Calculated properties

TlCuHfTe2Se in Cmcm was studied in r²SCAN+rVV10, where its unit cell volume (Z = 4) equals 621.6 Å³.